DFT results

We ran r2SCAN meta-GGA on the 119Sn Mössbauer spectrum of La2Ir4Ga3Sn (P-4m2) and found that its Sn Mössbauer isomer shift with respect to CaSnO3 or SnO2 is 1.60 mm/s, its tin quadrupole splitting Δ is 0.47 mm/s, its principal component of the electric field gradient at the tin site is -5.63 ×10²¹ V/m² and its electric field gradient asymmetry η at the tin nucleus is 0.00.

When Nb8AlCo3Mo4 (Pm-3m) is calculated with TPSS, the magnetization M is 0.18 μB per atom.

When Ti5Si3C (P63/mcm) is calculated with derived from r2SCAN and from the RPA on formation and cohesion (on r2SCAN's orbitals), the abs(ΔEf(RPA) − ΔEf(DFT)) is 0.07 eV atom⁻¹.

We ran r2SCAN+U on Sr2FeSnO6 (P4/mmm) and found that its principal component of the electric field gradient at the strontium site is 0.20 ×10²¹ V/m², its electric field gradient asymmetry η at the strontium nucleus is 0.00, its Sr NQCC (absolute value) is 1.49 MHz, its frequency of the uppermost Sr NQR line is 0.249 MHz, its principal component of the electric field gradient at the iron site is -4.83 ×10²¹ V/m² and its electric field gradient asymmetry η at the iron nucleus is 0.00.